## MnRhSi (space group P$\bar{6}$2m)
r2SCAN results
average Mn Bader charge: 0.85 e
average Rh Bader charge: -1.01 e
average Si Bader charge: 0.16 e

## ABW-type LiZnPO$_{4}$·H$_{2}$O
r2SCAN results
average Li Bader charge: 0.90 e
average Zn Bader charge: 1.39 e
average H Bader charge: 0.62 e
average P Bader charge: 3.88 e
average O Bader charge: -1.48 e

## Na$_{4}$(SeO$_{4}$)$_{2}$·3H$_{2}$O (space group Fdd2)
r2SCAN results
average Na Bader charge: 0.90 e
average H Bader charge: 0.62 e
average Se Bader charge: 2.97 e
average O Bader charge: -1.20 e

## Ti4MoC4N (space group R-3m)
r2SCAN results
average Ti Bader charge: 1.81 e
average Mo Bader charge: 1.54 e
average C Bader charge: -1.76 e
average N Bader charge: -1.76 e